First-principles data

crystal, symmetry, functional, remark, result
GaFeIn, Cmcm, DFT (PBEsol), -, unit cell volume (Z = 4) 200.2 Å³
HfRuFeAl, F-43m, PET-OMat-S (machine-learned potential), -, unit cell volume (Z = 4) 233.2 Å³
tristrontium diphosphide, C2/m, r²SCAN+rVV10, -, unit cell volume 965.7 Å³; number of formula units Z 6
sulvanite-type copper niobium sulfide, -, hybrid DFT (HSE06), -, unit cell volume (Z = 1) 172.2 Å³
IrSe2Br12, C2/m, r²SCAN+rVV10, -, unit cell volume (Z = 2) 906.9 Å³
Mg2SSe, P-4m2, DFT (PBEsol), -, unit cell volume 97.10 Å³; number of formula units Z 1
TaTiC2, Imma, PET-OMat-S (machine-learned potential), -, unit cell volume 343.9 Å³; number of formula units Z 8
VTiS2Se2, P-3m1, rVV10, -, unit cell volume 120.7 Å³; number of formula units Z 1
BaCuO2, Cmmm, DFT (PBEsol), -, unit cell volume (8 atoms) 117.7 Å³
TaBS, R-3m, r²SCAN+D3(BJ), -, unit cell volume (hexagonal axes) 249.5 Å³; number of atoms in the cell 18
Sc3SrO5, Cmcm, DFT (r2SCAN), -, unit cell volume (36 atoms) 443.5 Å³; volume per atom 12.32 Å³
Mo2ZnF8, P-1, r²SCAN+U, -, unit cell volume 156.9 Å³; number of atoms in the cell 11
GaNb3C2, P63/mmc, DFT (r2SCAN), -, unit cell volume 160.2 Å³; number of atoms in the cell 12; volume per atom 13.35 Å³
In6ScMg, P4/mmm, DFT (r2SCAN), -, unit cell volume 187.5 Å³; number of formula units Z 1; volume per atom 23.43 Å³
ZrSi3O8, Immm, SevenNet-0 (machine-learned potential), -, unit cell volume (Z = 2) 223.7 Å³
BaCaFeN2, C2/m, DFT (r2SCAN), -, unit cell volume 393.4 Å³; number of atoms in the cell 20; volume per atom 19.67 Å³
zinc-blende aluminum monophosphide, F-43m, LDA+SOC, -, unit cell volume 161.3 Å³; number of formula units Z 4
AlNaKCsH6, F-43m, PBEsol+D3(BJ), -, unit cell volume 535.0 Å³; number of atoms in the cell 40
Ni2Cs3O5, C2/m, r²SCAN+U, -, unit cell volume (Z = 2) 401.6 Å³
Rh3PdCr12, Fm-3, PET-OMat-S (machine-learned potential), -, unit cell volume (Z = 4) 796.0 Å³; volume per atom 12.44 Å³
Pb3S2Se, C2/c, PET-OMat-S (machine-learned potential), -, unit cell volume 673.5 Å³; number of formula units Z 4
Zr3Ge3N8, R3, DFT (PBE), -, unit cell volume (hexagonal axes) 552.9 Å³; number of atoms in the cell 42
CrRu3, Imm2, DFT (r2SCAN), -, unit cell volume (Z = 2) 104.3 Å³
Zn5Mg3S6Se2, P3m1, DFT (PBEsol), -, unit cell volume 339.3 Å³; number of formula units Z 1
Ga5InAs5Sb, P3m1, DFT (r2SCAN), -, unit cell volume 296.9 Å³; number of atoms in the cell 12
AlPt2Pd, P4/mmm, EAM (force field), -, unit cell volume 59.71 Å³; number of atoms in the cell 4
TiScO3, Pmn21, MACE-MPA-0+D3(BJ) (machine-learned potential), -, unit cell volume (20 atoms) 194.8 Å³
FeMoBaP2, I-4m2, DFT (PBEsol), -, unit cell volume (10 atoms) 193.4 Å³
NaBe4Sb3, R-3m, DFT (PBEsol), -, "unit cell volume (hexagonal axes, Z = 3) 476.9 Å³"
SnSi2, P6/mmm, DFT (r2SCAN), doubtful: it relaxed to a cell whose proportions differ from the given one's by over 8%, unit cell volume (Z = 1) 60.69 Å³
OsHBr6, C2/m, r²SCAN+D3(BJ), -, unit cell volume 435.3 Å³; number of formula units Z 2
elemental ruthenium, Im-3m, PET-OMat-S (machine-learned potential), -, unit cell volume 28.60 Å³; number of atoms in the cell 2